When monoclinic InSc2Y2N5 (space group C2/m, No. 12) is calculated with PBEsol, the unit cell volume is 254.9 Å³ and the number of atoms in the cell is 20.
When monoclinic AgPbC2O6 (space group C2/c, No. 15) is calculated with r2SCAN, the unit cell volume is 514.0 Å³ and the number of formula units Z is 4.
We ran r2SCAN+U on triclinic CaCdMn11Al7Si11O48As (space group P1, No. 1) and found that its unit cell volume is 808.0 Å³ and its number of formula units Z is 1.
We ran r2SCAN on U2Si (space group C2/m) and found that its unit cell volume (12 atoms) is 234.4 Å³ and its volume per atom is 19.53 Å³.
When tetragonal Cd2AgCCl (space group P4/mmm, No. 123) is calculated with MACE-MPA-0 (machine-learned potential), the unit cell volume is 96.37 Å³, the number of atoms in the cell is 5 and the volume per atom is 19.27 Å³.
We ran r2SCAN on Co7Si3 (space group R-3m) and found that its unit cell volume (hexagonal axes, Z = 3) is 317.4 Å³.
We ran rev-vdW-DF2 on W2V2S5Te3 (space group P3m1) and found that its unit cell volume (12 atoms) is 242.8 Å³.
We ran r2SCAN on orthorhombic Y5Si2 (space group Pmc21, No. 26) and found that its unit cell volume is 766.4 Å³ and its number of atoms in the cell is 28.
When triclinic WVO5 (space group P1, No. 1) is calculated with PBEsol, the unit cell volume (7 atoms) is 88.20 Å³ and the volume per atom is 12.60 Å³.
We ran PBE on cubic RuSi2 (space group Fm-3m, No. 225) and found that its unit cell volume is 184.0 Å³ and its number of formula units Z is 4.
When Li4Ge2F (space group Cmmm) is calculated with r2SCAN, the unit cell volume (14 atoms) is 191.4 Å³.
When hexagonal NbPF (space group P-6m2, No. 187) is calculated with optB88-vdW, the unit cell volume is 96.20 Å³, the number of formula units Z is 2 and the volume per atom is 16.03 Å³.
When CsPrS2 (space group R-3m) is calculated with BEEF-vdW, the unit cell volume (hexagonal axes) is 388.3 Å³ and the number of formula units Z is 3.
When orthorhombic Hf3PdO8 (space group Pnc2, No. 30) is calculated with r2SCAN, the unit cell volume is 282.7 Å³ and the number of formula units Z is 2.
When orthorhombic Ga7CoEu2 (space group Amm2, No. 38) is calculated with PBE, the unit cell volume is 394.4 Å³ and the number of atoms in the cell is 20.
When Ca4HfZr3S12 (space group R3) is calculated with r2SCAN, the unit cell volume (hexagonal axes, 60 atoms) is 1433 Å³.
When orthorhombic YSiF (space group Cmcm, No. 63) is calculated with r2SCAN, the unit cell volume (12 atoms) is 198.6 Å³.
We ran HSE12s on orthorhombic AuHgPd2Sc2 (space group Amm2, No. 38) and found that its unit cell volume (12 atoms) is 217.0 Å³.
We ran HSE06 on orthorhombic scandia (space group Pna21, No. 33) and found that its unit cell volume (40 atoms) is 491.6 Å³.
When rhombohedral GaInZn3O6 (space group R3m, No. 160) is calculated with PBEsol, the unit cell volume (hexagonal axes) is 387.7 Å³ and the number of formula units Z is 3.
We ran AM05 on WC-type hafnium monosulfide and found that its unit cell volume is 33.25 Å³ and its number of formula units Z is 1.
When tetragonal AgZrHfMg (space group P4mm, No. 99) is calculated with r2SCAN, the unit cell volume is 83.88 Å³ and the number of atoms in the cell is 4.
When trigonal GaIn5As2Sb4 (space group P3m1, No. 156) is calculated with PET-OMat-S (machine-learned potential), the unit cell volume is 399.1 Å³ and the number of formula units Z is 1.
When cubic Zn2AuLa (space group F-43m, No. 216) is calculated with r2SCAN, the unit cell volume is 337.0 Å³ and the number of atoms in the cell is 16.